First-principles data

compound; theory; remark; result
film of CdTe(110) on YScO3(001); r2SCAN+rVV10; -; "work of separation 0.63 J/m²; shortest distance across 2.22 Å; interface dipole 0.62 eV"
film of CoSn2(101) on AlN(11-20), lattice match 4; r2SCAN+rVV10; this method failed a lab check: work of separation; work of separation 1.07 J/m²
P63/mmc Tl(10-10) on I4/mcm Ta5Si3(211); r2SCAN+rVV10; -; "work of separation 1.87 J/m²; shortest distance across 2.76 Å; contact potential -0.792 eV"
P42/mnm RuO2(100) on Im-3m W(111), fit 4; r2SCAN+rVV10; -; "work of separation 4.48 J/m²; shortest distance across 1.90 Å; contact potential 1.55 eV"